Computed values

crystal & space group & theory & remark & formation energy [eV per atom] \\
\hline
TlSr$_{2}$FeO$_{5}$ & No. 36 & r²SCAN+U & - & -2.14 \\
La$_{2}$Ir$_{12}$P$_{7}$ & No. 174 & r²SCAN & - & -0.68 \\
Sr$_{2}$FeO$_{3}$Br & No. 129 & r²SCAN+U+rVV10 & - & -2.58 \\
CuMoS2 & P-3 & r²SCAN+rVV10 & - & -0.66 \\
Y$_{4}$Ag$_{2}$In$_{5}$ & No. 10 & r²SCAN & - & -0.49 \\
Sn$_{5}$Se$_{3}$Te$_{2}$ & No. 71 & GGA-PBEsol & - & -0.36 \\
NaP$_{4}$N$_{7}$ & No. 31 & r²SCAN & - & -0.60 \\
A15 Ti$_{3}$Pd & - & DFT-LDA & - & -0.40 \\
DyAsTe & No. 62 & r²SCAN & - & -1.37 \\
cobalt digermanide (CoGe$_{2}$) & No. 140 & mBEEF & doubtful: it includes the strain energy of another functional's geometry & -0.11 \\
CdMg2SeTe2 & C222 & PBEsol+D3 & doubtful: it includes the strain energy of another functional's geometry & -0.72 \\
RaAg$_{2}$F$_{8}$ & No. 82 & r²SCAN & - & -2.06 \\